With r2SCAN, we obtain for LuAuAl (Pnma, orthorhombic) a net moment of 0.00 μB/formula unit.

Calculations on Sc3Pt3Si2 (Cmcm) with r2SCAN yield a net moment of 0.00 μB/formula unit.

Calculations on MnFe2Al (Fm-3m) with MS-B86bl (remark: not the ground state) yield a net moment of 2.00 μB/formula unit.

Calculations on Nb2MnIr3 (P2/m, monoclinic) with HISS (remark: another spin order may be lower) yield a net moment of 2.23 μB/formula unit.

Calculations on Ca2Cu2Ga (Immm, orthorhombic) with r2SCAN yield a net moment of 0.00 μB/formula unit.

Calculations on LaTiN2 (Pnma, orthorhombic) with r2SCAN yield a net moment of 0.00 μB/formula unit.

Calculations on AgHoO2 (R-3m, rhombohedral) with r2SCAN-L (remark: not the ground state) yield a net moment of 4.0 μB/formula unit.

Calculations on Sr4CrFeO6 (C2/m, monoclinic) with r2SCAN (remark: not the ground state; doubtful: the run may have ended in a false, metastable or unconverged electronic or spin state) yield a net moment of 6.0 μB/formula unit.

With r2SCAN, we obtain for Ru2Rh2Co5Pt (C2/m, monoclinic) (remark: another spin order may be lower) a net moment of 12.49 μB/formula unit.

Calculations on Ti6Pd5As6 (Amm2, orthorhombic) with r2SCAN yield a net moment of 0.00 μB/formula unit.

Calculations on CaBePF (R-3m, rhombohedral) with r2SCAN yield a net moment of 0.00 μB/formula unit.

With r2SCANh, we obtain for Ca2CdTeO6 (P2_1/c, monoclinic) a net moment of 0.00 μB/formula unit.

With r2SCAN, we obtain for Eu3GaO (I4/mcm, tetragonal) a net moment of 0.00 μB/formula unit.

With r2SCAN+D4, we obtain for EuBiW2O9 (Pnma, orthorhombic) a net moment of 6.00 μB/formula unit.

Calculations on Ba4Y2Cu5FeO14 (Cmmm, orthorhombic) with r2SCAN yield a net moment of 0.00 μB/formula unit.

With r2SCAN+U, we obtain for Ca16Cr15VO48 (P-1, triclinic) (remark: the magnetic order is undecided) a net moment of 3.00 μB/formula unit.